| compound | symmetry | case | method | remark | result | measured |
|---|---|---|---|---|---|---|
| mitrofanovite Pt₃Te₄ | - | - | PBEsol + spin-orbit coupling | - | plasma energy 4.3 eV; root mean square Fermi speed 0.72 ×10⁶ m/s; coupling weighted logarithmic mean phonon energy 11 meV; coupling weighted root mean square phonon energy 13 meV; lambda times mean square phonon energy 52 meV²; phonon energy below which half of lambda lies 11 meV | - |
| ScNi2Si2 | I4/mmm | - | r²SCAN | - | plasma energy 5.1 eV; root mean square Fermi speed 0.45 ×10⁶ m/s; states of both spins at Fermi level 0.67 per eV per atom; electron phonon coupling lambda 0.35; transport electron phonon coupling 0.40; phonon energy below which half of the transport coupling lies 21 meV | - |
| KScPuBr₆ | No. 163 | - | r2SCAN+U | - | energy above hull 9 meV/atom; density 4.09 g/cm³ | - |
| Cr2GaC | P63/mmc | - | LDA | - | lattice constant a 2.807 Å; lattice constant c 12.259 Å | a = 2.898, c = 12.651 Å (Cr2AlC type) |
| yttrium oxyfluoride (YOF) | No. 62 | Mg-on-Y substitution (Mg_Y) | r2SCAN with HSE06 band edges | further charges may be stable | zero phonon line (electron capture at charge 0) 5.23 eV; relaxation energy (electron capture at charge 0) 1.56 eV; mean phonon energy (electron capture at charge 0) 55 meV; lower bound on the Huang Rhys factor (electron capture at charge 0) 28.5; classical barrier to nonradiative capture (electron capture at charge 0) 2.15 eV; emission peak if radiative (electron capture at charge 0) 3.66 eV | - |
| Sr₃ZnPtO₆ | No. 167 | - | r²SCAN | - | electrons per atom (filled shells, Zn 3d) 10; band centre from the valence band top (filled shells, Zn 3d) -5.28 eV; electrons per atom (filled shells, Pt 5d) 7.6; band centre from the valence band top (filled shells, Pt 5d) -3.76 eV; electrons per atom (filled shells, O 2p) 5.2; band centre from the valence band top (filled shells, O 2p) -2.70 eV | - |
| Lu₄B₃C₄ | No. 2 | - | r²SCAN | - | reflectance (450 nm) 30 %; reflectance (550 nm) 32 %; reflectance (633 nm) 32 %; reflectance (650 nm) 32 % | - |
| γ-germanium selenide | - | - | r2SCAN+rVV10 | - | nearest neighbours (Ge–Se) 2.55 Å | - |